CrAu₈ in #139
functional: r²SCAN
normalized volume derivative of the magnetic moment, (V/M)(dM/dV): 0.12
hydrostatic bulk modulus: 147 GPa